Within PBEsol, cesium silver bismuth bromide double perovskite (+3% (111) biaxial strain, out-of-plane dimension fixed) is found to have an orientationally averaged electronic relative permittivity ε_r,∞ of 5.161, a directionally averaged long-wavelength refractive index of 2.272 and a Δn (n_e − n_o) of -0.004.
Within AK13, SnMgAsP (I212121) is found to have an orientationally averaged electronic relative permittivity ε_r,∞ of 7.374 and a directionally averaged long-wavelength refractive index of 2.716.
Within PBEsol, the magnesium mercury zinc telluride MgHgZnTe3 (Cm) (remark: doubtful) is found to have an orientationally averaged electronic relative permittivity ε_r,∞ of 9.149, an average lattice thermal conductivity at 300 K of 2.137 W/mK, a direction-averaged lattice contribution to the thermal conductivity at 300 K with every element isotopically pure of 2.156 W/mK and a directionally averaged long-wavelength refractive index of 3.025.
Zn3CdS3Se (R3m) (with the lattice vectors of MgZn3S3Se) was studied in PBEsol (remark: doubtful), where its orientationally averaged electronic relative permittivity ε_r,∞ equals 6.459 and its directionally averaged long-wavelength refractive index equals 2.541.
MgCd3SeTe3 (R3m) was studied in PBEsol (remark: doubtful), where its orientationally averaged electronic relative permittivity ε_r,∞ equals 7.801 and its directionally averaged long-wavelength refractive index equals 2.793.
the calcium tin sulfide CaSnS3 (Pnma) was studied in PBEsol (remark: doubtful), where its orientationally averaged electronic relative permittivity ε_r,∞ equals 9.750 and its directionally averaged long-wavelength refractive index equals 3.123.
aluminum antimonate (P2/c) was studied in r²SCAN+D3(BJ), where its orientationally averaged electronic relative permittivity ε_r,∞ equals 3.752 and its directionally averaged long-wavelength refractive index equals 1.937.
the sodium bismuth sulfide Na3BiS4 (I-43m) was studied in PBEsol (remark: doubtful), where its orientationally averaged electronic relative permittivity ε_r,∞ equals 6.965 and its directionally averaged long-wavelength refractive index equals 2.639.
Within GAM, the rubidium barium phosphide RbBaP (P63/mmc) (remark: doubtful) is found to have an orientationally averaged electronic relative permittivity ε_r,∞ of 7.938 and a directionally averaged long-wavelength refractive index of 2.817.
Within LDA, K3RbCl4 (Cmmm) is found to have an orientationally averaged electronic relative permittivity ε_r,∞ of 2.401 and a directionally averaged long-wavelength refractive index of 1.549.
Within LDA, the calcium magnesium arsenide CaMg5As4 (P-3m1) (remark: doubtful) is found to have an orientationally averaged electronic relative permittivity ε_r,∞ of 9.962 and a directionally averaged long-wavelength refractive index of 3.156.
Within PBEsol, B6NP5 (P3m1) (remark: doubtful) is found to have an orientationally averaged electronic relative permittivity ε_r,∞ of 8.920 and a directionally averaged long-wavelength refractive index of 2.987.